LaTaS₄ (I4₁/amd, #141), free holes
functional: r2SCAN with spin–orbit coupling
S (300 K, doping 1e+18 cm⁻³): 613 μV K⁻¹
S (300 K, doping 1e+19 cm⁻³): 416 μV K⁻¹
S (300 K, doping 1e+20 cm⁻³): 225 μV K⁻¹
S (300 K, doping 1e+21 cm⁻³): 74 μV K⁻¹

CuAg2ZnGa (Imm2)
functional: DFT (r2SCAN)
number of 3d electrons per copper atom in filled states: 9.8
copper 3d band centre (filled states only, Fermi level at zero): -3.08 eV
number of 4d electrons per silver atom in filled states: 9.8
silver 4d band centre (filled states only, Fermi level at zero): -5.30 eV
number of 3d electrons per zinc atom in filled states: 10
zinc 3d band centre (filled states only, Fermi level at zero): -7.70 eV